1. La4B2N5 in C2/m: r2SCAN meta-GGA average Bader volume of La 19.4 Å^3, average Bader volume of B 5.6 Å^3, average Bader volume of N 15.2 Å^3
2. Rb2Mg3CdF12 in R-3m: r2SCAN meta-GGA average Bader volume of Rb 29.6 Å^3, average Bader volume of Mg 4.3 Å^3, average Bader volume of Cd 12.2 Å^3, average Bader volume of F 15.9 Å^3
3. Ca2Cu in C2/m: r2SCAN meta-GGA average Bader volume of Ca 23.7 Å^3, average Bader volume of Cu 41.1 Å^3
4. PdCu5Al6 in Cmmm: r2SCAN meta-GGA average Bader volume of Pd 23.6 Å^3, average Bader volume of Cu 17.7 Å^3, average Bader volume of Al 7.6 Å^3
5. LaRhGeSi in P21/m: r2SCAN meta-GGA average Bader volume of La 21.9 Å^3, average Bader volume of Rh 20.3 Å^3, average Bader volume of Ge 23.4 Å^3, average Bader volume of Si 13.5 Å^3
6. TaNb2Pd8 in C2/m: r2SCAN meta-GGA average Bader volume of Ta 13.2 Å^3, average Bader volume of Nb 13.1 Å^3, average Bader volume of Pd 16.4 Å^3
7. zircon-type ScAsO4 in I41/amd: r2SCAN meta-GGA average Bader volume of Sc 8.2 Å^3, average Bader volume of As 7.5 Å^3, average Bader volume of O 13.4 Å^3
8. YScAsTe in R3m: r2SCAN+rVV10 average Bader volume of Y 17.1 Å^3, average Bader volume of Sc 11.7 Å^3, average Bader volume of As 32.1 Å^3, average Bader volume of Te 38.0 Å^3
9. Y4ZnAl3 in P4/mmm: r2SCAN meta-GGA average Bader volume of Y 17.7 Å^3, average Bader volume of Zn 26.4 Å^3, average Bader volume of Al 29.6 Å^3
10. Zr3Ni4As4 in Pm: r2SCAN meta-GGA average Bader volume of Zr 13.7 Å^3, average Bader volume of Ni 13.2 Å^3, average Bader volume of As 20.9 Å^3
11. Cu2WO4 in P-1: r2SCAN meta-GGA average Bader volume of Cu 13.7 Å^3, average Bader volume of W 9.3 Å^3, average Bader volume of O 12.7 Å^3
12. ScGe2TaO8 in I-4m2: r2SCAN meta-GGA average Bader volume of Sc 8.1 Å^3, average Bader volume of Ge 7.8 Å^3, average Bader volume of Ta 8.7 Å^3, average Bader volume of O 12.7 Å^3
13. CsKBiF6 in P-31c: r2SCAN meta-GGA average Bader volume of Cs 38.2 Å^3, average Bader volume of K 20.2 Å^3, average Bader volume of Bi 14.9 Å^3, average Bader volume of F 18.7 Å^3
14. Pd9PtGa2 in P4/mmm: r2SCAN meta-GGA average Bader volume of Pd 15.1 Å^3, average Bader volume of Pt 17.1 Å^3, average Bader volume of Ga 11.8 Å^3
15. Rb2CeU2S6 in C2/m: r2SCAN+rVV10 average Bader volume of Rb 29.1 Å^3, average Bader volume of Ce 20.8 Å^3, average Bader volume of U 20.7 Å^3, average Bader volume of S 34.2 Å^3
16. Nb2Se3 in P2_1/m: r2SCAN meta-GGA average Bader volume of Nb 14.4 Å^3, average Bader volume of Se 24.8 Å^3
17. Sm3NiAlS7 in P63: r2SCAN meta-GGA average Bader volume of Sm 17.5 Å^3, average Bader volume of Ni 10.5 Å^3, average Bader volume of Al 4.9 Å^3, average Bader volume of S 26.6 Å^3
18. HgAsP in Cm: r2SCAN+rVV10 average Bader volume of Hg 25.1 Å^3, average Bader volume of As 21.9 Å^3, average Bader volume of P 21.4 Å^3
19. ZrNb(PO4)3 in R3c: r2SCAN meta-GGA average Bader volume of Zr 9.9 Å^3, average Bader volume of Nb 8.9 Å^3, average Bader volume of P 2.8 Å^3, average Bader volume of O 16.8 Å^3
20. Y2TiZnAs2O2 in P-4m2: r2SCAN meta-GGA average Bader volume of Y 13.9 Å^3, average Bader volume of Ti 11.6 Å^3, average Bader volume of Zn 15.1 Å^3, average Bader volume of As 28.6 Å^3, average Bader volume of O 13.1 Å^3
21. Ti8IrPd3 in P4/mmm: r2SCAN meta-GGA average Bader volume of Ir 22.7 Å^3, average Bader volume of Pd 21.4 Å^3
22. Rb2Al2P2S9 in Pmn21: r2SCAN+rVV10 average Bader volume of Rb 28.8 Å^3, average Bader volume of Al 5.1 Å^3, average Bader volume of P 10.3 Å^3, average Bader volume of S 33.6 Å^3
23. Y4NiIn3 in P4/mmm: r2SCAN meta-GGA average Bader volume of Y 17.8 Å^3, average Bader volume of Ni 24.5 Å^3, average Bader volume of In 33.7 Å^3
24. Li4CrOsO6 in C2: r2SCAN+U average Bader volume of Li 2.9 Å^3, average Bader volume of Cr 7.5 Å^3, average Bader volume of Os 10.6 Å^3, average Bader volume of O 12.7 Å^3